DFT results

Crystal, Symmetry, Case, Theory, Remark, Result, observed
Zr3GeN, No. 63, -, "r²SCAN, harmonic, at constant volume", -, harmonic heat capacity C_V at 298 K (r2SCAN) 110.0 J/(mol K), -
amorphous (SiO2)0.802(La2O3)0.114(Al2O3)0.084, -, -, r²SCAN+rVV10, a learned potential made the glass, vibrational entropy at 300 K 1.97 k_B per atom; zero-point energy 93.6 meV atom⁻¹, -
RuWO5 (ruthenium tungsten oxide), No. 38, -, PBEsol+DMFT, -, electronic specific heat coefficient C_el/T 5.712 mJ/(mol K²), -
PdAl2 alloyed with Fe at 3 of 7 Pd positions, -, -, DFT-r2SCAN, it fails the test of stability, volumetric change from elements to compound 10.3 %; formation enthalpy ΔH_f -0.346 eV/atom; energy above competing phases 0.13 eV/atom, -
Co3Al intermetallic, No. 225, "(110) surface plane, slab thickness = 5.9 Å", PBEsol+DMFT, -, electronic specific heat coefficient C_el/T 151.12 mJ/(mol K²), -
HfNiIrIn intermetallic, No. 216, -, DFT-r2SCAN, -, energy above the convex hull 57 meV atom⁻¹; energy of cohesion 5.72 eV/atom; DOS(E_F) 0.31 per eV per atom; γ_bare 2.92 mJ/(mol K²); crystal density 13.9 g/cm^3; SOC-corrected formation energy -0.579 eV/atom, -
MnAl2O5 (manganese aluminum oxide), No. 63, -, "a learned potential, quasi-harmonic to first order, at constant pressure, without any electrons' part, on a structure that the potential relaxed and DFT didn't", -, C_p at 300 K (MLIP) 134.4 J/(mol K), -
PdPt2Cu9 intermetallic, No. 123, -, DFT-r2SCAN, -, energy above the convex hull 2 meV atom⁻¹; energy of cohesion 4.35 eV/atom; DOS(E_F) 0.38 per eV per atom; γ_bare 10.8 mJ/(mol K²); crystal density 11.86 g/cm^3; SOC-corrected formation energy -0.131 eV/atom, -
WFe3Pd12, P4/mmm, -, DFT-r2SCAN, -, energy above the convex hull 31 meV atom⁻¹; energy of cohesion 4.56 eV/atom; DOS(E_F) 0.38 per eV per atom; γ_bare 14.2 mJ/(mol K²); crystal density 11.61 g/cm^3; SOC-corrected formation energy -0.110 eV/atom, -
Sc2HfIr3 intermetallic, No. 123, -, DFT-r2SCAN, -, energy above the convex hull 17 meV atom⁻¹; energy of cohesion 7.05 eV/atom; DOS(E_F) 0.31 per eV per atom; γ_bare 4.38 mJ/(mol K²); crystal density 13.82 g/cm^3; SOC-corrected formation energy -1.069 eV/atom, -
Pd3Zn intermetallic, No. 47, -, PBEsol+DMFT, -, electronic specific heat coefficient C_el/T 3.056 mJ/(mol K²), -
beta-MoGe2, -, -, PBEsol+DMFT, -, electronic specific heat coefficient C_el/T 1.305 mJ/(mol K²), -
V3W4Mo, P4/mmm, -, DFT-r2SCAN, -, energy above the convex hull 20 meV atom⁻¹; energy of cohesion 6.52 eV/atom; DOS(E_F) 0.53 per eV per atom; γ_bare 10.00 mJ/(mol K²); crystal density 13.84 g/cm^3; SOC-corrected formation energy -0.078 eV/atom, -
BaMgSe2 (barium magnesium selenide), No. 62, -, r²SCAN+rVV10, -, heat capacity C_v at 50 K 40.8 J/(mol K); heat capacity C_v at 100 K 72.4 J/(mol K); heat capacity C_v at 200 K 90.8 J/(mol K); heat capacity C_v at 298 K 95.6 J/(mol K); heat capacity C_v at 600 K 98.8 J/(mol K); heat capacity C_v at 1000 K 99.2 J/(mol K), -
rock-salt ZrC, No. 225, -, PET-OMAD-S (machine-learned potential), -, directionally averaged linear coefficient of thermal expansion (CTE) at 300 K 4.328 ppm/K; Grüneisen parameter at 300 K 1.200; constant-pressure heat capacity at 300 K 38.24 J/(mol K); third-law entropy at 298.15 K 34.48 J/(mol K), "linear thermal expansion coefficient 6.7 10⁻⁶/K (fcc), heat capacity 38 J/(mol K), standard entropy 7.96 cal/(mol K) (single crystal, 298.15 K)"
LaRhZn intermetallic, No. 62, -, DFT-r2SCAN, -, energy above the convex hull 7 meV atom⁻¹; energy of cohesion 4.31 eV/atom; DOS(E_F) 0.49 per eV per atom; γ_bare 3.45 mJ/(mol K²); crystal density 8.29 g/cm^3, -
C14 Laves phase HoRe2, -, -, DFT-r2SCAN, -, heat capacity C_v at 50 K 29.1 J/(mol K); heat capacity C_v at 100 K 56.4 J/(mol K); heat capacity C_v at 200 K 69.6 J/(mol K); heat capacity C_v at 298 K 72.3 J/(mol K); heat capacity C_v at 600 K 74.1 J/(mol K); heat capacity C_v at 1000 K 74.7 J/(mol K), -
La3Zn3Sn2 intermetallic, No. 63, -, DFT-r2SCAN, -, energy above the convex hull 82 meV atom⁻¹; energy of cohesion 3.45 eV/atom; DOS(E_F) 0.59 per eV per atom; γ_bare 11.20 mJ/(mol K²); crystal density 6.45 g/cm^3; SOC-corrected formation energy -0.609 eV/atom, -
amorphous (SiO2)0.675(B2O3)0.245(P2O5)0.079, -, -, r²SCAN+rVV10, a learned potential made the glass, vibrational entropy at 300 K 1.65 k_B per atom; zero-point energy 114 meV atom⁻¹, -
Cu2CdGeTe4, No. 121, -, r²SCAN+rVV10, -, vibrational entropy S_vib at T = 50 K 60.0 J/(mol K); vibrational entropy S_vib at T = 100 K 143.2 J/(mol K); vibrational entropy S_vib at T = 200 K 261.6 J/(mol K); vibrational entropy S_vib at T = 298 K 336.8 J/(mol K); vibrational entropy S_vib at T = 600 K 473.6 J/(mol K); vibrational entropy S_vib at T = 1000 K 575.2 J/(mol K), -
ScPt2In2, P-3m1, -, "r²SCAN, harmonic", -, "upper bound over lower bound of the lowest forbidden phonon frequency range (DFT-r2SCAN, 1 if there is none) 1.11; r2SCAN ZPE 23.8 meV atom⁻¹; vibrational contribution to the entropy at 298 K using the r²SCAN functional 200.0 J/(mol K)", -
ZnIn2Te2S2, No. 1, -, r²SCAN+rVV10, -, heat capacity C_v at 50 K 67.2 J/(mol K); heat capacity C_v at 100 K 116.9 J/(mol K); heat capacity C_v at 200 K 154.0 J/(mol K); heat capacity C_v at 298 K 164.5 J/(mol K); heat capacity C_v at 600 K 172.2 J/(mol K); heat capacity C_v at 1000 K 173.6 J/(mol K), -
Hf5TaN6 (hafnium tantalum nitride), No. 12, -, DFT-r2SCAN, -, energy above the convex hull 88 meV atom⁻¹; energy of cohesion 7.45 eV/atom; DOS(E_F) 0.31 per eV per atom; γ_bare 8.8 mJ/(mol K²); crystal density 14.03 g/cm^3; SOC-corrected formation energy -1.730 eV/atom, -
Co7Rh, Imm2, -, PBEsol+DMFT, -, electronic specific heat coefficient C_el/T 104.72 mJ/(mol K²), -